Computed values

LuHfF7 (P21, #4) by DFT-r2SCAN -> cell volume (Z = 2) 267.3 Å³
WN (tungsten mononitride) (P63/mmc, #194) by DFT-PBE -> cell volume 40.36 Å³, number of atoms in the cell 4
CuAlTe2 (copper aluminium ditelluride) (Pm, #6) by rev-vdW-DF2 -> cell volume 104.8 Å³, number of atoms in the cell 4, volume per atom 26.20 Å³
LaTiNi2Ge2 (P-3m1, #164) by MACE-MPA-0 (machine-learned potential) -> cell volume (6 atoms) 105.8 Å³
L12 LuPt3 (Pm-3m) by HSE06+D3 -> cell volume (Z = 1) 63.40 Å³
Be3Hg2SSe4 (R3m, #160) by DFT-PBEsol -> cell volume (hexagonal axes, Z = 3) 615.7 Å³, volume per atom 20.52 Å³
Fe3Pt4Ag (P4/mmm, #123) by DFT-r2SCAN -> cell volume 115.8 Å³, number of formula units Z 1, volume per atom 14.48 Å³
GeSb2Te4 (I-4m2) by LAK -> cell volume 475.4 Å³, number of formula units Z 2, volume per atom 33.96 Å³
InBPSb (Pmm2, #25) by DFT-PBEsol -> cell volume (4 atoms) 84.40 Å³
KGaO2 (I-42d) by DFT-PBEsol -> cell volume 240.5 Å³, number of atoms in the cell 16
TiVCo6N2 (Fm-3m) by MACE-MPA-0 (machine-learned potential) -> cell volume (Z = 4) 414.1 Å³
cubic zirconium oxide sulfide by DFT-r2SCAN -> cell volume (Z = 4) 187.3 Å³